Simulation summary

Crystal & Space group & System & Functional & Remark & Result \\
\hline
FeGa$_2$P$_3$O$_{12}$ & C2 & - & r2SCAN+U shifted to the HSE06 gap & - & n$_b$(589 nm) 1.63; principal refractive index at 589 nm (37° from a) 1.66; index of refraction at 589 nm for light polarized 37° from the c-axis 1.67 \\
Rb4AcNp3O12 & C2/m & - & r2SCAN+U & - & convex hull distance ΔE$_{hull}$ 29 meV atom⁻¹; mass density 7.17 g/cm³ \\
CrLaTeO$_6$(10$\bar{1}$0) slab & P$\bar{3}$1c & outermost layer Cr (out of CrTe), subsurface a half layer of O, a half layer of O, Te (out of CrTe) and La$_2$O$_4$, from the bulk band edges & r2SCAN+U & - & surface ionization potential (IP) 5.82 eV \\
Ag$_2$BaCl$_6$ & Immm & - & r2SCAN+rVV10 & - & modulus of rigidity 11.5 GPa; Young modulus 31.4 GPa; Poisson's ratio σ 0.37; mass density 4.01 g/cm³; B 38.0 GPa; universal anisotropy 1.5 \\
W$_2$LuCsO$_8$ & P2/c & at T = 600 K & DFT (r2SCAN) & - & median speed of the phonons responsible for heat conduction along the hardest heat-flow direction 0.92 km/s; median relaxation time of heat-carrying phonons along the lowest-κ direction 3.8 ps \\
In$_8$Au$_3$Cu & Pm$\bar{3}$m & - & DFT (LDA) & doubtful: it includes the strain energy of another functional's geometry & mixing enthalpy with respect to Fm$\bar{3}$m AuIn$_2$ and Fm$\bar{3}$m CuIn$_2$ -0.637 meV atom⁻¹ \\
Sn$_2$Ge$_2$Si$_3$ & Cm & Ga dopant on a Si site (site 4 of 6), 1-in-18 replacement & r2SCAN+rVV10 & doubtful: it includes the strain energy of another functional's geometry & substitutional energy -0.07 eV \\
YSiF$_7$ & P2$_1$ & - & DFT (r2SCAN) & - & Raman shift of the strongest line 470 cm-1; percentage contribution of the strongest mode to the total integrated Raman intensity 14; scattering efficiency of the strongest Raman-active phonon 5.9 ×10⁻⁹ per cm per sr; differential Raman cross section per unit volume summed over all lines 44 ×10⁻⁹ per cm per sr; Tr(ε$_∞$)/3 2.10 \\
CuIrZr$_4$ & I422 & - & DFT (r2SCAN) & - & electronic density of states at the Fermi level N(E$_F$) 1.04 per eV per atom \\
Sr$_2$P$_2$O$_7$(110) slab & C2/m & 17.0 Å thick & hybrid DFT (HSE06) & - & theoretical direct band gap 5.641 eV \\
GaAu$_{11}$Ba & C2/m & - & DFT (r2SCAN) & - & volume per atom 19.6 Å³ per atom \\
Y5Ru4Pd & P4/mmm & - & DFT (r2SCAN) & - & heat of formation -0.44 eV atom⁻¹ \\
V$_2$O$_5$ & Cc & interstitial H, growth conditions giving the lowest defect formation energy & r2SCAN with HSE06 band edges & further charges may be stable & formation energy in the +1 charge state with the Fermi level at the valence band maximum -2.38 eV; formation energy in the 0 charge state with the Fermi level at the valence band maximum 0.22 eV \\
MgPSe$_3$/WSe$_2$ van der Waals heterostructure & - & - & r2SCAN+rVV10 with HSE06 band edges & this method failed a lab check: barrier for holes & valence-band edge of the bottom layer above that of the top layer 1.372 eV \\
Pt$_2$Ge & I4/mmm & - & DFT (r2SCAN) & - & a-axis resistivity at 300 K 6.9 μΩ-cm; ρ (I ∥ c) at 300 K 4.5 μΩ-cm \\
Ba2SrTe3 & P-3m1 & - & r2SCAN+rVV10 & - & Pugh's ratio B/G 1.70; v$_l$ 3.46 km/s; transverse acoustic velocity 1.99 km/s; average sound velocity 2.21 km/s; Debye characteristic temperature 191 K; minimum phonon thermal conductivity 0.35 W m-1 K-1 \\